Simulation summary

r2SCAN + spin-orbit coupling run on Cr3NbS8 (space group R-3m) finished: orbital magnetic moment of niobium with spins along c = -0.004 Bohr magnetons, niobium orbital moment m_orb for S ∥ a = -0.002 Bohr magnetons
HSE06 run on Sc2GaVO6 (space group R3) finished: highest V on-site moment magnitude within atom-centered spheres = 1.52 Bohr magnetons
PET-OMat-S (machine-learned potential) run on Ca8Zn6CdSn (space group Cmmm) finished: modulus of rigidity (Hill average) = 21.98 GPa, VRH-averaged elastic modulus E = 53.30 GPa, polycrystalline Poisson's ratio ν (Hill average) = 0.212, longitudinal acoustic velocity (polycrystalline average) = 3.995 km/s, polycrystalline transverse sound velocity = 2.414 km/s, Debye temperature from elastic constants = 268.3 K
r2SCAN run on AcScNpO6 (space group P-31c) finished: net magnetic moment μ = 0.11 μB per atom